Task: estimate the PBE result for B2 ruthenium monosilicide.
Answer: theoretical density 8.47 g/cm^3, energy relative to competing phases 7 meV atom⁻¹, cohesive energy 6.29 eV atom⁻¹ and electronic density of states at the Fermi level N(EF) 0.14 per eV per atom
Measurements on RuSi (Pm-3m) find a density of 8.5 g/cm³ (β, B2).